Within SCAN+rVV10, Zr2CuP [Amm2] is found to have a density of states within about 0.4 eV of the Fermi energy of 0.585 states/eV per atom.
Pt3SSe5 [R3] was studied in DFT-r2SCAN, where its density of states within about 0.4 eV of the Fermi energy equals 0.149 states/eV per atom.
Within DFT-PBEsol, Be substituting for Ni in LaNiO3 [R-3c] (12.5% Be) is found to have a density of states within about 0.4 eV of the Fermi energy of 0.291 states/eV per atom, a spin polarisation of the electronic states near the Fermi level of -14.68 %, a net μ$_{spin}$ per cell of 2.406 μB and a highest spin moment of any atom of 0.382 μB.
Within rMS-RPBEl, ScCu$_{4}$Sn [F$\bar{4}$3m] is found to have a density of states within about 0.4 eV of the Fermi energy of 0.564 states/eV per atom.
Within DFT-HSE06, Hf4NO [P-1] is found to have a density of states within about 0.4 eV of the Fermi energy of 0.331 states/eV per atom.
Within DFT-HSE06, Hf$_{6}$Co$_{4}$Cu$_{5}$Au [Amm2] (8 GPa) is found to have a density of states within about 0.4 eV of the Fermi energy of 0.399 states/eV per atom.
YZrPSe [R3m] was studied in BLYP, where its density of states within about 0.4 eV of the Fermi energy equals 0.362 states/eV per atom.
Within DFT (LDA), BaNiS$_{3}$ [P6$_{3}$/mmc] (remark: doubtful: the average over energy may be far from the value at the Fermi level itself, and can even change the other way) is found to have a density of states within about 0.4 eV of the Fermi energy of 0.516 states/eV per atom.